First-principles data

Ti₄AuSiC₂ [P6̄m2] by PBEsol+DMFT → Sommerfeld coefficient 13.904 mJ/(mol K²)
W₃MoSe₈ [P6̄m2] by r2SCAN+rVV10 → constant-volume heat capacity (Cv, 50 K) 62 J/(mol K), constant-volume heat capacity (Cv, 100 K) 164 J/(mol K), constant-volume heat capacity (Cv, 200 K) 252 J/(mol K), constant-volume heat capacity (Cv, 298 K) 276 J/(mol K), constant-volume heat capacity (Cv, 600 K) 293 J/(mol K), constant-volume heat capacity (Cv, 1000 K) 298 J/(mol K)
Fe3GaN [Cmcm], +1.5% biaxial strain in the (001) plane, other dimensions held by PBEsol+DMFT → Sommerfeld coefficient 111.25 mJ/(mol K²)
Hf₃Fe₂Rh [P4/mmm] by r2SCAN meta-GGA → energy above the hull (EAH) 32 meV/atom, atomization energy per atom 6.06 eV per atom, density of states at the Fermi level 0.45 per eV per atom, bare electronic specific heat coefficient γ 6.30 mJ/(mol K²), ρ 12.87 g/cm^3, DFT+SOC formation energy -0.426 eV per atom
Co₃B₇O₁₃I [R3c] by r2SCAN+U → constant-volume heat capacity (Cv, 50 K) 38 J/(mol K), constant-volume heat capacity (Cv, 100 K) 108 J/(mol K), constant-volume heat capacity (Cv, 200 K) 228 J/(mol K), constant-volume heat capacity (Cv, 298 K) 326 J/(mol K), constant-volume heat capacity (Cv, 600 K) 487 J/(mol K), constant-volume heat capacity (Cv, 1000 K) 552 J/(mol K)
TbCoC₂ [Amm2] by r2SCAN meta-GGA → energy above the hull (EAH) 9 meV/atom, density of states at the Fermi level 0.33 per eV per atom, bare electronic specific heat coefficient γ 3.16 mJ/(mol K²), ρ 8.37 g/cm^3
La2Pt7 [R-3m] by r2SCAN meta-GGA → energy above the hull (EAH) 0.0 meV/atom, atomization energy per atom 6.25 eV per atom, density of states at the Fermi level 0.85 per eV per atom, bare electronic specific heat coefficient γ 18.00 mJ/(mol K²), ρ 15.85 g/cm^3, DFT+SOC formation energy -0.933 eV per atom
Sc₂Mg₇ [P3̄1m] by r2SCAN meta-GGA → energy above the hull (EAH) 48 meV/atom, atomization energy per atom 2.21 eV per atom, density of states at the Fermi level 0.51 per eV per atom, bare electronic specific heat coefficient γ 10.89 mJ/(mol K²), ρ 2.06 g/cm^3
Al₄Ru₂CoCu [Amm2] by PBEsol+DMFT → Sommerfeld coefficient 8.824 mJ/(mol K²)
Ni₅Si [P6̄2m] by PBEsol+DMFT → Sommerfeld coefficient 21.636 mJ/(mol K²)
ZrV2C2 [Immm] by PBEsol+DMFT → Sommerfeld coefficient 4.765 mJ/(mol K²)
NbPtAl₂ [Cmmm] by PBEsol+DMFT → Sommerfeld coefficient 4.712 mJ/(mol K²)
FeAl₆Ge₂ [P6̄2m] by PBEsol+DMFT → Sommerfeld coefficient 6.840 mJ/(mol K²)
Cu₂ZnMnTe₄ [I4̄2m] by r2SCAN+rVV10 → 50 K vibrational entropy 64.0 J/(mol K), 100 K vibrational entropy 146.4 J/(mol K), 200 K vibrational entropy 263.2 J/(mol K), 298 K vibrational entropy 338.4 J/(mol K), 600 K vibrational entropy 475.2 J/(mol K), 1000 K vibrational entropy 576.8 J/(mol K)
ZrNiSi [P2₁/m] by r2SCAN meta-GGA → energy above the hull (EAH) 16 meV/atom, atomization energy per atom 5.92 eV per atom, density of states at the Fermi level 0.32 per eV per atom, bare electronic specific heat coefficient γ 2.31 mJ/(mol K²), ρ 6.64 g/cm^3
Y₂TaIr₄Ge₃ [P4̄m2] by r2SCAN meta-GGA → energy above the hull (EAH) 59 meV/atom, atomization energy per atom 6.47 eV per atom, density of states at the Fermi level 0.55 per eV per atom, bare electronic specific heat coefficient γ 12.9 mJ/(mol K²), ρ 12.32 g/cm^3, DFT+SOC formation energy -0.834 eV per atom
Tl₃PaPu₂Te₆ [C2/m] by r2SCAN+rVV10 → energy above the hull (EAH) 6 meV/atom, atomization energy per atom 4.00 eV per atom, density of states at the Fermi level 0.76 per eV per atom, bare electronic specific heat coefficient γ 21.6 mJ/(mol K²), ρ 8.15 g/cm^3, DFT+SOC formation energy -0.906 eV per atom
Ca2Ir [Fm-3m] by PET-OMAD-S (machine-learned potential) → softest optical mode frequency at q = 0 (negative if unstable) 142.0 cm⁻¹, average linear CTE at room temperature 11.00 ×10⁻⁶ K⁻¹, mode-averaged Grüneisen parameter at room temperature 1.114, isobaric heat capacity at room temperature 72.72 J/(mol K), entropy at 298.15 K 117.45 J/(mol K)
YPtZnAl₂ [I4mm] by r2SCAN meta-GGA → energy above the hull (EAH) 58 meV/atom, atomization energy per atom 4.53 eV per atom, density of states at the Fermi level 0.43 per eV per atom, bare electronic specific heat coefficient γ 5.10 mJ/(mol K²), ρ 7.26 g/cm^3, DFT+SOC formation energy -0.839 eV per atom
NdCo₂As₂ [I4/mmm] by r2SCAN meta-GGA → energy above the hull (EAH) 65 meV/atom, density of states at the Fermi level 0.38 per eV per atom, bare electronic specific heat coefficient γ 4.55 mJ/(mol K²), ρ 8.29 g/cm^3, μ_net without 4f moments 1.86 μB per formula unit
Ba₂PdAu₃In₄ [P4̄m2] by r2SCAN meta-GGA → energy above the hull (EAH) 10 meV/atom, atomization energy per atom 3.46 eV per atom, density of states at the Fermi level 0.53 per eV per atom, bare electronic specific heat coefficient γ 12.4 mJ/(mol K²), ρ 9.15 g/cm^3, DFT+SOC formation energy -0.669 eV per atom
rutile MoO₂ [P4₂/mnm] by r2SCAN+U → 50 K vibrational entropy 1.5 J/(mol K), 100 K vibrational entropy 8.4 J/(mol K), 200 K vibrational entropy 29.1 J/(mol K), 298 K vibrational entropy 49.2 J/(mol K), 600 K vibrational entropy 93.9 J/(mol K), 1000 K vibrational entropy 130.5 J/(mol K) [observed: MoO2 (P21/c): standard entropy = 46.3 J/(mol K) (298 K)]
Rh2WIn [P4/mmm] by r2SCAN meta-GGA → energy above the hull (EAH) 64 meV/atom, atomization energy per atom 5.60 eV per atom, density of states at the Fermi level 0.48 per eV per atom, bare electronic specific heat coefficient γ 4.52 mJ/(mol K²), ρ 13.49 g/cm^3, DFT+SOC formation energy -0.285 eV per atom
Ca₃Au₇Sn₄ [Imm2] by r2SCAN meta-GGA → energy above the hull (EAH) 22 meV/atom, atomization energy per atom 3.63 eV per atom, density of states at the Fermi level 0.36 per eV per atom, bare electronic specific heat coefficient γ 11.9 mJ/(mol K²), ρ 10.42 g/cm^3, DFT+SOC formation energy -0.550 eV per atom
B2 ScCu [Pm3̄m] by DFT (PBEsol) → isobaric heat capacity at room temperature 49.58 J/(mol K), entropy at 298.15 K 74.04 J/(mol K)
Al3PAsSb [Cm] by r2SCAN meta-GGA → softest optical mode frequency at q = 0 (negative if unstable) 84.76 cm⁻¹, average linear CTE at room temperature 3.890 ×10⁻⁶ K⁻¹, mode-averaged Grüneisen parameter at room temperature 0.561, isobaric heat capacity at room temperature 130.92 J/(mol K), entropy at 298.15 K 159.90 J/(mol K)
Ag₃AuIn₈ [Pm3̄m] by r2SCAN meta-GGA → energy above the hull (EAH) 2 meV/atom, atomization energy per atom 2.73 eV per atom, density of states at the Fermi level 0.32 per eV per atom, bare electronic specific heat coefficient γ 9.1 mJ/(mol K²), ρ 8.28 g/cm^3, DFT+SOC formation energy -0.132 eV per atom
Co₂Hf₃Ge₄ [C2/m], (010)-oriented surface, 4.0 Å film by PBEsol+DMFT → Sommerfeld coefficient 22.734 mJ/(mol K²)
Ti₂PdIn [P4/mmm] by r2SCAN meta-GGA → energy above the hull (EAH) 11 meV/atom, atomization energy per atom 4.38 eV per atom, density of states at the Fermi level 0.66 per eV per atom, bare electronic specific heat coefficient γ 6.20 mJ/(mol K²), ρ 7.63 g/cm^3
Ti₂MoSn [P4/mmm] by r2SCAN meta-GGA → energy above the hull (EAH) 36 meV/atom, atomization energy per atom 4.90 eV per atom, density of states at the Fermi level 0.56 per eV per atom, bare electronic specific heat coefficient γ 5.28 mJ/(mol K²), ρ 7.47 g/cm^3, DFT+SOC formation energy -0.336 eV per atom
Rb₂WBr₆ [C2/m] by r2SCAN+U+rVV10 → constant-volume heat capacity (Cv, 50 K) 133.2 J/(mol K), constant-volume heat capacity (Cv, 100 K) 186.3 J/(mol K), constant-volume heat capacity (Cv, 200 K) 213.3 J/(mol K), constant-volume heat capacity (Cv, 298 K) 218.7 J/(mol K), constant-volume heat capacity (Cv, 600 K) 223.2 J/(mol K), constant-volume heat capacity (Cv, 1000 K) 224.1 J/(mol K)
LaRuGe [I4/mmm] by r2SCAN meta-GGA → energy above the hull (EAH) 0.0 meV/atom, atomization energy per atom 5.46 eV per atom, density of states at the Fermi level 0.30 per eV per atom, bare electronic specific heat coefficient γ 2.10 mJ/(mol K²), ρ 7.71 g/cm^3